crystal & functional & remark & result \\
\hline
hexagonal C(0001) on GaP(110) & r2SCAN+rVV10 with HSE06 band edges & this method failed a lab check: a barrier's change between two metals on one substrate & ΦBn 1.03 eV; ΦBp 1.18 eV \\
monolayer MoSe2/amorphous LaTaO4 interface & r2SCAN with hybrid band edges & a learned potential made the glass; this method failed its lab check & conduction band offset (insulator minus the semiconductor) 2.312 eV; valence band offset (barrier for holes from the semiconductor into the insulator) 1.686 eV \\
SrSn(111) on SrAl4O7(110) & r2SCAN+rVV10 with HSE06 band edges & this method failed a lab check: a barrier's change between two metals on one substrate & ΦBn 1.39 eV; ΦBp 4.20 eV \\
TaN(110)/monolayer HfS2 & r2SCAN+rVV10 with HSE06 band edges & this method failed a lab check: a barrier's change between two contacts, against spectra & ΦBn 0.228 eV; ΦBp 1.826 eV \\
Sc2C(0001) on ZnO(0001)A & r2SCAN+rVV10 with HSE06 band edges & this method failed a lab check: a barrier's change between two metals on one substrate & ΦBn 0.81 eV; ΦBp 1.71 eV \\
Au(111) on Si3N4(0001) (β-silicon nitride type) & r2SCAN+rVV10 with HSE06 band edges & - & ΦBn 4.24 eV \\
Ni3B on Si(111) & r2SCAN with HSE06 band edges & this method failed its lab check & ΦBn 0.65 eV; ΦBp 0.47 eV \\
ZrN(100) on BaHCl(001) & r2SCAN+rVV10 with HSE06 band edges & this method failed a lab check: a barrier's change between two metals on one substrate & ΦBn 0.25 eV; ΦBp 4.18 eV \\